Ca2CrTa2O8 (space group P-1) by r2SCAN+U -> incompressibility 96 GPa
monoclinic copper germanium sulfide by vdW-DF-cx -> incompressibility 82 GPa
MgV2S3 (space group R-3c) by PBEsol -> incompressibility 97 GPa
Na3BP2 (space group P2_1/c) by r²SCAN -> incompressibility 26 GPa